Q: What does DFT-PBEsol give for the lutetium thallium telluride LuTlTe<sub>2</sub> in R-3m?
A: The conventional cell volume (hexagonal axes) is 384.2 Å³ and the number of atoms in the cell is 12.

Q: What does DFT-r2SCAN give for the potassium platinum carbide K<sub>2</sub>PtC<sub>2</sub> in P-3m1?
A: The conventional cell volume (5 atoms) is 118.6 Å³.

Q: What does DFT-r2SCAN give for LaAuSi in Imma?
A: The conventional cell volume (12 atoms) is 279.0 Å³.

Q: What does DFT-PBEsol give for Sc<sub>5</sub>PBiAs<sub>3</sub> in Imm2?
A: The conventional cell volume (Z = 2) is 414.7 Å³.

Q: What does SG4 give for the strontium zirconium oxide SrZrO<sub>3</sub> in R3c?
A: The conventional cell volume (hexagonal axes, Z = 6) is 413.7 Å³.

Task: estimate the DFT-HSE06 result for the calcium titanium oxide CaTiO<sub>3</sub> in R-3.
Answer: conventional cell volume (hexagonal axes) 361.7 Å³, number of atoms in the cell 30 and volume per atom 12.06 Å³

Task: estimate the DFT-r2SCAN result for KCeGeSe<sub>4</sub> in P2<sub>1</sub>.
Answer: conventional cell volume (14 atoms) 423.2 Å³ and volume per atom 30.23 Å³

Q: What does r²SCAN+rVV10 give for the strontium tin sulfide SrSn<sub>3</sub>S<sub>4</sub> in Pm?
A: The conventional cell volume is 199.1 Å³ and the number of formula units Z is 1.

Q: What does DFT-r2SCAN give for LiBaB<sub>9</sub>O<sub>15</sub> in R-3c?
A: The conventional cell volume (hexagonal axes, 156 atoms) is 1794 Å³.

Q: What does DFT-PBEsol give for intermetallic Co<sub>5</sub>Ni in Cmmm?
A: The conventional cell volume (12 atoms) is 124.3 Å³.

Task: estimate the MACE-MPA-0 (machine-learned potential) result for the titanium tungsten oxide Ti<sub>6</sub>WO<sub>12</sub> in R-3.
Answer: conventional cell volume (hexagonal axes, 57 atoms) 611.2 Å³ and volume per atom 10.72 Å³

Q: What does DFT-r2SCAN give for zinc-blende AlP?
A: The conventional cell volume (8 atoms) is 164.2 Å³ and the volume per atom is 20.52 Å³.

Q: What does rMS-RPBEl give for NbMoCN in R3m?
A: The conventional cell volume (hexagonal axes) is 129.8 Å³ and the number of formula units Z is 3.

Task: estimate the DFT-r2SCAN result for intermetallic Gd<sub>2</sub>Ni<sub>7</sub> in R-3m.
Answer: conventional cell volume (hexagonal axes) 751.1 Å³ and number of formula units Z 6

Q: What does DFT-r2SCAN give for PtZnIn in F-43m?
A: The conventional cell volume is 235.3 Å³ and the number of formula units Z is 4.

Q: What does DFT-r2SCAN give for the cesium bismuth bromide Cs<sub>3</sub>BiBr<sub>6</sub> in Fm-3m?
A: The conventional cell volume is 1923 Å³, the number of formula units Z is 4 and the volume per atom is 48.06 Å³.

Task: estimate the DFT-PBEsol result for TiMoMnRu3Ga2 in Cmme.
Answer: conventional cell volume 432.6 Å³ and number of atoms in the cell 32

Q: What does AM05 give for HfSn<sub>3</sub>S<sub>6</sub>Se<sub>2</sub> in Cm?
A: The conventional cell volume is 580.6 Å³, the number of formula units Z is 2 and the volume per atom is 24.19 Å³.

Task: estimate the DFT-HSE06 result for stannite-type CZGeS.
Answer: conventional cell volume (16 atoms) 302.1 Å³

Q: What does optB86b-vdW give for Hg2PdI6 in P-1?
A: The conventional cell volume is 332.6 Å³ and the number of formula units Z is 1.

Q: What does DFT (LDA) give for the indium selenide In<sub>3</sub>Se<sub>4</sub> in Fd-3m?
A: The conventional cell volume (Z = 8) is 1496 Å³.

Q: What does PET-OMat-S (machine-learned potential) give for GeSi2N4 in Fd-3m?
A: The conventional cell volume is 502.8 Å³, the number of formula units Z is 8 and the volume per atom is 8.978 Å³.

Q: What does PET-MAD-S 1.6 (machine-learned potential) give for In<sub>2</sub>Al<sub>2</sub>PBi<sub>3</sub> in P3m1?
A: The conventional cell volume is 255.8 Å³, the number of atoms in the cell is 8 and the volume per atom is 31.98 Å³.

Q: What does SevenNet-0 (machine-learned potential) give for the strontium hafnium zirconium oxide Sr<sub>2</sub>HfZrO<sub>6</sub> in Fm-3m?
A: The conventional cell volume is 579.7 Å³, the number of formula units Z is 4 and the volume per atom is 14.49 Å³.